First-principles data

## Ca5Ta4O15 (P-3c1)
DFT-r2SCAN results
electron density-of-states effective mass: 5.8 m₀
NC (300 K): 3.5e+20 cm⁻³
energy distance from the lowest conduction band to the next: 0.00 eV
mh*: 4.9 m₀
m*_DOS,h: 6.4 m₀
valence-band effective DOS at room temperature: 4e+20 cm⁻³

## Ima2 Ba2In2O5(100) on Pnnm CaCl2(010)
r2SCAN+rVV10 with HSE06 band edges results
VBM of Ba₂In₂O₅ relative to CaCl₂: 1.99 eV
CBM of Ba₂In₂O₅ relative to CaCl₂: -2.87 eV

## BP (R-3m)
DFT-HSE06 results
calculated band gap Eg: 1.5 eV
measured: BP (zinc blende, F-43m): band gap = 2.0 eV

## ceria (CeO₂) (#225), (111) facet, 12.5 Å film
DFT-r2SCAN results
conduction band minimum below the vacuum level: 4.4 eV
measured: CeO2 (Fm-3m): surface electron affinity = 4 eV (from conduction band minimum versus vacuum)

## RbBaMoF₆ (rubidium barium molybdenum fluoride) (#163)
r2SCAN+U results
electron effective mass in the ab plane: 0.59 m₀
c-axis electron effective mass: 0.51 m₀

## BaYCuTe₂S (#63)
r2SCAN with spin–orbit coupling results
remark: The undoped crystal's own electrons and holes change the coefficient by 10 μV/K or more up to 10¹⁹ per cm³ at 900 K, and the second set's often at heavier doping and lower temperature too. Those values hang on the gap, and on giving electrons and holes the same relaxation time. r2SCAN usually makes a gap too narrow. HSE06 gives these bands a gap of 1.06 eV
intrinsic Seebeck coefficient at 600 K: -115 μV/K
intrinsic Seebeck coefficient at 900 K: -109 μV/K

## BaMg₂Si₂O₇ (#15)
DFT-r2SCAN results
electron density-of-states effective mass: 0.43 m₀
NC (300 K): 7.2e+18 cm⁻³
energy distance from the lowest conduction band to the next: 0.79 eV
mh*: 12 m₀
m*_DOS,h: 11 m₀
valence-band effective DOS at room temperature: 9.4e+20 cm⁻³

## MgCrF5 (C2/c)
r2SCAN+U results
pressure coefficient of the band gap dE_g/dP: 21.2 meV/GPa
calculated slope of Eg versus the natural logarithm of volume: -1.90 eV
calculated change in the smallest direct energy gap per unit volumetric strain: -1.90 eV
logarithmic derivative of the magnetic moment with respect to volume: 0.04
bulk modulus: 89.4 GPa

## hcp aluminum, +3.6% shear strain between [1-100] and [0001]
PET-OMAD-S (machine-learned potential) results
elastic strain energy: 0.756 meV atom⁻¹
τ: 0.385 GPa

## Mo₃VS₈ (molybdenum vanadium sulfide) (#187), -1.5% biaxial strain in the (0001) plane
MS-B86bl results
N(E) within ~0.4 eV of EF: 0.103 states/eV per atom
spin polarisation in the vicinity of the Fermi level: -36.50 %
largest atomic spin magnetic moment: 0.938 μB

## FeSeBr₇ (#7)
r2SCAN+U+rVV10 results
electron density-of-states effective mass: 3.8 m₀
NC (300 K): 1.8e+20 cm⁻³
energy of the next same-spin conduction band above the lowest conduction band: 0.00 eV
mh*: 9.5 m₀
m*_DOS,h: 9.6 m₀
valence-band effective DOS at room temperature: 7.4e+20 cm⁻³

## monoclinic GaAlO3 (C2/m)
DFT-r2SCAN results
ρ: 4.89 g/cm^3
energy above the convex hull of competing phases: 2 meV atom⁻¹
cohesive energy: 5.69 eV atom⁻¹

## WMoS₄ (tungsten molybdenum sulfide) (#38), W antisite on the Mo site (WMo), in the growth that favours it most
r2SCAN+rVV10 with HSE06 band edges results
defect formation energy at mid-gap: 0.04 eV

## Mg2PdZnGa (P21/m)
DFT-r2SCAN results
wavelength of the dip in R(λ): 540 nm
minimum reflectance of the dip: 59 %

## Pb3Si3N8 (P-6)
PET-OMAD-S (machine-learned potential) results
softest optical mode frequency at q = 0 (negative if unstable): -140.5 cm-1

## Bi₃SbS₈ (#8)
r2SCAN+D3(BJ) results
remark: doubtful
hole conductivity effective mass (directional harmonic mean): 0.412 m₀

## Dy₂Ni₂PbSb (dysprosium nickel lead antimonide) (#115)
r2SCAN, with independent particles results
extinction coefficient κ of the film at a wavelength of 365 nm: 1.82
Re(ñ) of the film at 365 nm: 3.21

## MgSiF₆·6H₂O (#14)
r2SCAN+rVV10 results
ΔE_hull: 3 meV atom⁻¹
cohesive energy: 4.06 eV atom⁻¹
ρ: 1.87 g/cm^3
measured: density = 1.788 g/cm³

## Mg₅TeSe₄ (#119)
r2SCAN+rVV10 results
phonon cutoff frequency: 335 cm-1
highest long-wavelength LO phonon frequency ωLO: 334 cm-1
DOS-weighted average phonon frequency ωav: 186 cm-1
Debye temperature from the first moment of the phonon density of states: 356 K
widest gap in the phonon density of states: 81 cm-1
zero-point energy: 34.6 meV atom⁻¹

## Li₃PTeSe₃ (#8), +0.75% biaxial strain in the (100) plane
DFT-r2SCAN results
longest center-to-vertex distance in the Te coordination polyhedron: 2.962 Å
relative change in the (100) interplanar spacing: -0.494 %

## Cd₄HgS₅ (cadmium mercury sulfide) (#119)
DFT-PBEsol results
softest optical mode frequency at q = 0 (negative if unstable): 28.57 cm-1

## RbNiAsF₆ (#143)
r2SCAN+U results
CBM effective mass: 16.00 m₀

## InGaO₂ (indium gallium oxide) (#166)
DFT-r2SCAN results
CIELAB lightness L*: 69
a*: -3
CIELAB b*: -7
chroma C*: 8

## PbWO₃(SeO₃) (#2)
DFT-r2SCAN results
K0: 57 GPa

## half-Heusler VCoSn, temperature: 300, bands: hse06, carriers: holes, doping: 19
AMSET without the carriers' screening of phonons (r2SCAN's bands fitted to HSE06's, with spin-orbit coupling) results
p-type Seebeck coefficient S (10¹⁹ cm⁻³, 300 K, AMSET): 516 μV/K
maximum p-type power factor at room temperature from AMSET: 81.8 μW/(cm K²)
(S²σ)_max for hole doping along the highest-PF axis (AMSET, T = 300 K): 81.8 μW/(cm K²)
p-type power factor anisotropy at room temperature (AMSET, best-axis peak over worst-axis value at the same doping): 1.0
ZT_max (p-type, T = 300 K, κph assumed): 1.23

## Ba2LaSbO6 (R-3)
DFT-HSE06 results
calculated band gap Eg: 5.9 eV

## Cs₂Ni₂PdS₄ (cesium nickel palladium sulfide) (#69)
DFT-HSE06 results
calculated smallest direct band-gap energy Eg,dir: 2.55 eV
calculated E_gap with SO coupling: 2.28 eV

## intermetallic NiIr₇ (#225)
DFT-r2SCAN results
remark: without LO-TO splitting
highest phonon wavenumber at q = 0 (without LO–TO splitting): 212 cm-1

## La₃Rh₂Ag₂Ge₄ (lanthanum rhodium silver germanide) (#71)
DFT-r2SCAN results
ε′(633 nm): 3.6
optical dielectric constant (imaginary part, 633 nm): 14

## AcSF (#129), S antisite on the F site (SF), in the growth that favours it most
r2SCAN with HSE06 band edges results
remark: further charges may be stable
charge-state +3 formation energy (EF at the VB maximum): 0.00 eV
charge-state +1 formation energy (EF at the VB maximum): 0.55 eV
charge-state -1 formation energy (EF at the VB maximum): 3.01 eV

## ZrCuAu (P-6m2)
DFT-r2SCAN results
Fermi-level density of states: 0.59 per eV per atom

## Sr₄Ca₄Mn₇FeO₂₄ (#8)
r2SCAN+U results
net magnetic moment μ: 0.2 μ_B/atom